Computed values

r2SCAN gives Ba1 Ca1 H6 Li2 [Fm-3m, #225] a unit cell volume of 447.8 Å³ and a number of atoms in the cell of 40.

MACE-MPA-0 (machine-learned potential) gives chromium(II) sulfide (CrS) [P63/mmc, #194] (remark: not the ground state) a unit-cell volume (4 atoms) of 57.01 Å³ and a volume per atom of 14.25 Å³.

Stillinger-Weber (force field) predicts that HgCd4Se2Te3 [R3m] has a cell volume V (hexagonal axes, 30 atoms) of 940.3 Å³ and a volume per atom of 31.34 Å³.

MACE-MPA-0 (machine-learned potential) gives Mo1 Pt4 V1 [C2/m, #12] a cell volume of 181.0 Å³, a number of formula units Z of 2 and a volume per atom of 15.09 Å³.

SG4 gives Bi2 Ge1 In4 Te1 [I-42m, #121] a cell volume (16 atoms) of 558.9 Å³ and a volume per atom of 34.93 Å³.

PET-MAD-S 1.6 (machine-learned potential) gives As3 Ga2 In1 [Pmm2, #25] a conventional cell volume (Z = 2) of 295.6 Å³ and a volume per atom of 24.64 Å³.

SevenNet-0 (machine-learned potential) predicts that Co5 Ni4 Pt1 [P3m1, #156] has a conventional cell volume of 116.5 Å³ and a number of formula units Z of 1.

N12 predicts that Al2 Ru1 Ti1 [Fm-3m, #225] has a unit cell volume of 227.4 Å³ and a number of atoms in the cell of 16.

r²SCAN+rVV10 gives Ag1 As1 Se3 [P21, #4] a volume of the unit cell (10 atoms) of 251.7 Å³.

r2SCAN gives Mn8GeSbTe4 [Cmmm] a unit cell volume of 727.4 Å³ and a number of formula units Z of 2.

PBEsol gives La2 Li1 O6 Ru1 [P21/c, #14] a cell volume of 240.8 Å³ and a number of atoms in the cell of 20.

PW91 predicts that fcc palladium has a volume of the conventional unit cell of 61.22 Å³ and a number of atoms in the cell of 4.

HSE06 gives Ba1 Hf1 Se3 [P-1, #2] a unit cell volume (Z = 2) of 290.3 Å³.

r2SCAN gives La4Ni3PtSn2 [Cm] a volume of the unit cell (20 atoms) of 471.1 Å³.

SevenNet-l3i5 (machine-learned potential) predicts that Ba1 O6 Sn1 Sr1 Ti1 [Pmm2, #25] has a volume of the conventional unit cell (Z = 1) of 136.3 Å³.

r2SCAN predicts that Au2 Ga1 In1 Se2 Te2 [C2, #5] has a unit cell volume of 464.5 Å³ and a number of formula units Z of 2.